Computed values

When Ba6NaCd2In3 (Immm) (+1% biaxial strain in the (010) plane) is calculated with PET-OMAD-S (machine-learned potential), the energy relative to the unstrained structure is 0.539 meV atom⁻¹ and the ⟨σ$_{∥}$⟩ (tension positive) is 0.222 GPa.

When FeGa$_{2}$SnO$_{6}$ (P1) is calculated with r²SCAN+U, the elastic modulus c$_{24}$ is -15.9 GPa, the elastic modulus c$_{25}$ is 3.7 GPa, the elastic modulus c$_{26}$ is 0.7 GPa, the elastic modulus c$_{34}$ is -4.1 GPa, the elastic modulus c$_{35}$ is 9.0 GPa and the elastic modulus c$_{36}$ is -2.9 GPa.